Computed values

* PKU-5 (Al4B6O15): hybrid DFT (HSE06) calculated smallest direct gap 7.93 eV, calculated density 2.79 g cm⁻³, energy above the convex hull of competing phases -5 meV per atom